r²SCAN+rVV10 predicts that monoclinic Al2 Br8 Eu1 [P2/c] has an in-plane conduction-band effective mass of 0.37 m₀, a DOS effective mass m_d* of the conduction band of 0.31 m₀, a N_C (300 K) of 4.3e+18 per cm³, an energy of the next same-spin conduction band above the lowest conduction band of 0.44 eV, an opposite-spin CB edge relative to the overall CB minimum of 0.14 eV and a valence band DOS mass of 38 m₀. r²SCAN+rVV10 gives monoclinic Bi1 Cl6 Lu1 [C2] an in-plane conduction-band effective mass of 3.2 m₀, a DOS effective mass m_d* of the conduction band of 5.6 m₀, a N_C (300 K) of 3.4e+20 per cm³, an energy difference between the first and second conduction bands of 0.27 eV, an effective mass of a hole (m*_h) of 3.4 m₀ and an in-plane effective mass of holes of 3.4 m₀. r²SCAN+U+rVV10 gives triclinic Cr1 F6 In1 Sb1 [P1] an in-plane conduction-band effective mass of 1.0 m₀, a DOS effective mass m_d* of the conduction band of 1.4 m₀, a N_C (300 K) of 4.2e+19 per cm³, an energy of the next same-spin conduction band above the lowest conduction band of 0.52 eV, an opposite-spin CB edge relative to the overall CB minimum of 0.06 eV and an effective mass of a hole (m*_h) of 3.4 m₀. r²SCAN+rVV10 predicts that monoclinic Ni1 P2 Se6 [C2] has an in-plane conduction-band effective mass of 1.2 m₀, a DOS effective mass m_d* of the conduction band of 2.5 m₀, a N_C (300 K) of 9.8e+19 per cm³, an energy difference between the first and second conduction bands of 0.25 eV, an effective mass of a hole (m*_h) of 0.88 m₀ and an in-plane effective mass of holes of 0.64 m₀. r²SCAN+rVV10 gives monoclinic Bi2 O4 Sr1 [C2/m] an in-plane conduction-band effective mass of 0.34 m₀, a DOS effective mass m_d* of the conduction band of 1.2 m₀, a N_C (300 K) of 3.1e+19 per cm³, an energy difference between the first and second conduction bands of 0.24 eV, an effective mass of a hole (m*_h) of 2.2 m₀ and an in-plane effective mass of holes of 2.6 m₀. r²SCAN+rVV10 gives monoclinic C12H14O4Zn [Cc] an in-plane conduction-band effective mass of 3.2 m₀, a DOS effective mass m_d* of the conduction band of 5.4 m₀, a N_C (300 K) of 3.1e+20 per cm³, an energy difference between the first and second conduction bands of 0.07 eV, an effective mass of a hole (m*_h) of 4.1 m₀ and an in-plane effective mass of holes of 3.8 m₀. r²SCAN+rVV10 predicts that monoclinic Ge1 Li1 Sc1 Se3 [P21/m] has an in-plane conduction-band effective mass of 0.61 m₀, a DOS effective mass m_d* of the conduction band of 2.4 m₀, a N_C (300 K) of 9.4e+19 per cm³, an energy difference between the first and second conduction bands of 0.16 eV, an effective mass of a hole (m*_h) of 1.2 m₀ and an in-plane effective mass of holes of 1.3 m₀. r²SCAN+rVV10 gives DyBr3 [C2/m] an in-plane conduction-band effective mass of 0.93 m₀, a DOS effective mass m_d* of the conduction band of 1.3 m₀, a N_C (300 K) of 3.6e+19 per cm³, an energy difference between the first and second conduction bands of 0.20 eV, an effective mass of a hole (m*_h) of 1.7 m₀ and an in-plane effective mass of holes of 4.2 m₀.